DFT results

Mg2Hg2SF6 (space group Fd-3m) by hybrid DFT (HSE06) -> computed band gap Eg 4.32 eV